First-principles data

Within r2SCAN meta-GGA, SrGa2Sb2 in P2/m is found to have a magnetic moment of 0.00 μB per atom.

Sr2In6Ga in #164 was studied in MACE-MPA-0 (machine-learned potential), where its formation energy equals -0.32 eV per atom.

Sn6TeSe in Pmm2 (-0.8% biaxial strain in the (010) plane) was studied in DFT (PBEsol), where its lattice constant a equals 4.289 Å, its lattice constant b equals 6.037 Å, its lattice constant c equals 16.87 Å, its density equals 6.986 g/cm³, its mean distance to the nearest neighbour equals 2.977 Å and its shortest distance from Sn to its first shell of neighbours equals 2.912 Å.

Within r2SCAN meta-GGA, AgBiMo4O14 in I4 is found to have a field gradient Vzz (Mo) of -2.52 ×10²¹ V/m², a field gradient's asymmetry (Mo) of 0.34, a quadrupole coupling size (Mo) of 1.34 MHz and a highest NQR line (Mo) of 0.394 MHz.

Within HSE06 hybrid DFT, a C substitutional on O (C(O)) in Sr3WO6 (tristrontium tungstate) in #148 (site 18f at 0.03 0.18 0.41) (remark: further charges may be stable) is found to have a transition level above valence band (+1/-2) of 3.31 eV and a transition level below conduction band (+1/-2) of 1.43 eV.

Within r2SCAN meta-GGA, CeZr7O16 in #115 is found to have a density of 4.85 g/cm³, an energy above competing phases of 78 meV/atom and a cohesive energy of 7.38 eV/atom.

SrAuZn2Si in #107 was studied in r2SCAN meta-GGA, where its states at Fermi level with spin-orbit coupling equals 0.29 per eV per atom.

Within r2SCAN meta-GGA, C15b AuBe5 is found to have an electrons outside the atoms per formula unit of 3.89.